Computed values

According to PBEsol+DMFT, VNiAs (No. 62) (uniaxial strain ∥ [100]: +2%) has a Sommerfeld coefficient γ of 3.948 mJ/(mol K²).

According to PBEsol+DMFT, the SrNi2Si (100) surface (No. 59) (6.0 Å slab) has a Sommerfeld coefficient γ of 8.888 mJ/(mol K²).

At the DFT-r2SCAN level, Ba8Sn2Ge (No. 12) shows an energy above hull (E_hull) of 66 meV per atom, a cohesive energy (E_coh) of 2.95 eV atom⁻¹, a D(EF) of 0.41 per eV per atom, a band-structure Sommerfeld coefficient γ_band of 10.7 mJ/(mol K²), a crystallographic density Dx of 4.67 g/cc and an E_form (SOC) of -0.529 eV atom⁻¹.

At the PBEsol+DMFT level, ordered VZrSe3.5Te0.5 (No. 6) (with the lattice vectors of Hf2Zr2Se7Te) shows a Sommerfeld coefficient γ of 57.210 mJ/(mol K²).